DFT results

crystal	symmetry	system	method	remark	result	experiment
Li<sub>2</sub>Cu<sub>2</sub>ZrSe<sub>4</sub>	C2/m	-	r²SCAN	-	average volume per atom 19 Å³/atom	-
MoCoB	Pnma	electrons in the conduction band	HSE06+SOC	-	thermopower at 900 K for a doping level of 1e+18 cm⁻³ 8 μV K⁻¹; thermopower at 900 K for a doping level of 1e+19 cm⁻³ 8 μV K⁻¹; thermopower at 900 K for a doping level of 1e+20 cm⁻³ 7 μV K⁻¹; thermopower at 900 K for a doping level of 1e+21 cm⁻³ -4 μV K⁻¹	-
Sc<sub>3</sub>CrC<sub>4</sub>	Immm	-	r2SCAN+SOC	-	Cr orbital moment for magnetization along [1 0 0] -0.015 μ_B	-
C2/m Gd3BiO3(100) on Pm-3m BaSnO3(100), fit 2	-	-	r2SCAN+rVV10	-	work of separation (WoS) 1.93 J/m²; shortest film–substrate distance 2.31 angstrom; interface dipole (ID) -0.342 eV	-
PdHfSe<sub>2</sub>	P2<sub>1</sub>/c	-	r2SCAN+rVV10	-	computed bandgap 0.5 eV	-
Ca<sub>2</sub>Pd<sub>2</sub>Si	Fdd2	-	r²SCAN	-	net magnetization 0.0 Bohr magnetons per atom	-
K<sub>4</sub>NiPdS<sub>4</sub>	C2/m	(001) plane strained biaxially by -1.2%	GGA-PBEsol	-	average volume per atom 22 Å³/atom	-
LaY<sub>2</sub>Mg<sub>3</sub>Ir<sub>3</sub>	Amm2	-	r²SCAN	-	bulk resistivity times mean free path along the axis where the product is largest 25.6 ×10⁻¹⁶ Ω m²	-
LiMoBr<sub>6</sub>	C2/m	-	r2SCAN+U+rVV10	-	lithium electric field gradient (V<sub>zz</sub>) 0.163 ×10²¹ V/m²; asymmetry parameter η of the Li EFG tensor 0.05; absolute value of eQV_zz/h at the lithium nucleus 0.158 MHz; Li NQR frequency ν<sub>NQR</sub> (highest line) 0.079 MHz; molybdenum electric field gradient (V<sub>zz</sub>) 10.2 ×10²¹ V/m²; asymmetry parameter η of the Mo EFG tensor 0.06	-
Cu<sub>2</sub>CoI<sub>4</sub>	Fmm2	-	MACE-MPA-0 (machine-learned potential)	-	average volume per atom 32 Å³/atom	-
Sr<sub>5</sub>Ru<sub>2</sub>N<sub>7</sub>	P-1	-	r2SCAN shifted to the HSE06 gap	-	n at 589 nm along the indicatrix axis 39° from the crystallographic c axis 2.37; refractive index at 589 nm for light polarized at 36° to b 2.64; real part of the refractive index at 589 nm with the electric field 45° off the a axis 3.18	-
TaV<sub>5</sub>Rh<sub>2</sub>	P-4m2	+2% biaxial strain in (001), no Poisson relaxation	BEEF-vdW	-	energy relative to the unstrained structure 17.06 meV per atom; mean biaxial stress (tension positive) 9.399 GPa	-
CaPtH₆	R3̄m	-	r2SCAN shifted to the HSE06 gap	-	threshold energy for direct absorption of 1 per micrometer 4.45 eV; computed E<sub>onset</sub> − E<sub>g</sub> 1.26 eV; threshold energy for direct absorption of 10 per micrometer 4.47 eV; absorption coefficient at 589 nm from direct transitions 0.00 per μm; ideal solar cell efficiency for a 0.5 μm thick absorber with direct absorption only 0.0 %	-
SrCuInSe<sub>3</sub>	P2<sub>1</sub>/m	300 K	r2SCAN+rVV10	-	wavenumber below which modes carry 50% of the heat in a polycrystal with 100 nm grains 44 cm-1; wavenumber below which modes carry 90% of the heat in a polycrystal with 100 nm grains 120 cm-1	-
La4Zr3O12	P1	-	r²SCAN	-	bulk modulus B 111 GPa	-
Bi4Sb2S9	C2/c	-	r2SCAN+rVV10	-	∂E<sub>g</sub>/∂p -154 meV/GPa; computed band-gap deformation potential dE_g/d ln V 3.90 eV; bulk modulus under hydrostatic loading 25.4 GPa	-
FePdGa2	P4/mmm	-	r²SCAN	-	imaginary dielectric function ε<sub>2</sub> (interband only) at 3 eV 12; imaginary dielectric function ε<sub>2</sub> (interband only) at 5 eV 10	-
CaSi<sub>2</sub>B<sub>2</sub>O<sub>8</sub>	P-1	-	r²SCAN	-	energy above the hull (EAH) 159 meV per atom; cohesive energy 6.41 eV atom⁻¹; D<sub>calc</sub> 3.77 g/cm^3	CaSi2B2O8 (danburite, Pnma): density 3 g/cm³ (single crystal)
Bi<sub>2</sub>Se<sub>2</sub>S	R3m	S<sub>Se</sub>, 3a position (0, 0, 0.6), optimal growth conditions for forming this defect	r2SCAN+rVV10 with HSE06 band edges	-	formation energy with the Fermi level at midgap 0.04 eV	-
Fe<sub>9</sub>Co<sub>2</sub>Pt	P4/mmm	-	optPBE-vdW	doubtful: it includes the strain energy of another functional's geometry	formation enthalpy 0.0 eV atom⁻¹	-
Ta<sub>5</sub>W<sub>4</sub>Zn	P4/mmm	-	r²SCAN	-	density of states N(E) averaged over approximately E<sub>F</sub> ± 0.2 eV 0.642 states/eV per atom	-
silicon diselenide	I-42d	Br<sub>Se</sub>	r2SCAN+rVV10 with HSE06 band edges	-	transition level ε(+1/0) measured from the VBM 1.95 eV; transition level ε(+1/0) measured down from the CBM 1.32 eV; transition level ε(0/-1) measured from the VBM 2.15 eV; transition level ε(0/-1) measured down from the CBM 1.12 eV	-
Sr<sub>3</sub>TiMo<sub>2</sub>O<sub>9</sub>	C2	-	r2SCAN+U and PBEsol+U	-	frequency of the strongest IR mode 581 cm-1; infrared intensity I<sub>IR</sub> of the strongest IR-active phonon 3712 km/mol; total infrared intensity 25428 km/mol; ω<sub>LO</sub>,max 808 cm-1	-
VCo3In2	P4/mmm	-	r²SCAN	-	optical absorption per unit volume of a small spherical particle in water between 400 and 700 nm 12 μm²/μm³; optical absorption per unit volume of a small spherical particle in water between 700 and 1350 nm 4.0 μm²/μm³	-
BeZnTe<sub>2</sub>	P-4m2	-	GGA-PBEsol	-	lowest q = 0 optical phonon frequency ν<sub>opt</sub> (minus sign if imaginary) 72.00 cm-1; lattice thermal conductivity at 300 K, averaged over x, y and z 21.36 W/m-K; κ<sub>L</sub> (⊥ c, 300 K) 22.44 W/m-K; c-axis κ<sub>lat</sub> at 300 K 19.20 W/m-K; orientation-averaged phonon thermal conductivity at 300 K for isotopically pure material 23.21 W/m-K	-
Cs3Y3PuS8	R-3m	-	r2SCAN+rVV10	-	average volume per atom 30 Å³/atom	-
MgNi<sub>2</sub>In<sub>4</sub>	R-3m	-	r²SCAN	-	N(E<sub>F</sub>) 0.46 per eV per atom	-
Mn<sub>2</sub>Co<sub>2</sub>Ir<sub>2</sub>GaSi	P-4m2	-	r²SCAN	-	minimum Ir–Si interatomic distance 2.50 angstrom; minimum Mn–Ir interatomic distance 2.50 angstrom; minimum Mn–Co interatomic distance 2.52 angstrom; minimum Co–Ga interatomic distance 2.56 angstrom	-
Pb<sub>2</sub>(CN<sub>2</sub>)Cl<sub>2</sub>	C2/m	-	r²SCAN	-	energy above the hull (EAH) 0.0 meV per atom; cohesive energy 4.24 eV atom⁻¹; D<sub>calc</sub> 5.79 g/cm^3; formation energy E<sub>f</sub> calculated with spin–orbit coupling (SOC) -0.520 eV atom⁻¹	-
ZnGe<sub>0.625</sub>Si<sub>0.375</sub>P<sub>2</sub>	I-42d	configurationally random alloy	r²SCAN	-	mixing energy 1.2 meV per atom; enthalpic interaction parameter 0.020 eV per shared site; D<sub>calc</sub> 3.90 g/cm^3; excess volume over the linear Vegard interpolation between end members 0.0 %	-
K<sub>2</sub>SrVB<sub>5</sub>O<sub>12</sub>	P2<sub>1</sub>	-	r²SCAN	-	elastic stiffness C44 17.0 GPa; elastic stiffness C55 32.2 GPa; elastic stiffness C66 15.9 GPa; elastic stiffness C15 -7.3 GPa; elastic stiffness C25 -1.7 GPa; elastic stiffness C35 -5.4 GPa	-
Zr<sub>6</sub>VBr<sub>11</sub>	P-1	-	HSE	-	computed E<sub>g</sub> (direct) 1.39 eV	-